Calculated properties

monoclinic SbS2 (space group C2/m, monoclinic), p-type transport by HSE06+SOC → (S²σ/τ)_max at room temperature subject to abs(S) ≥ 100 μV/K 11 ×10¹⁰ W/(m K² s)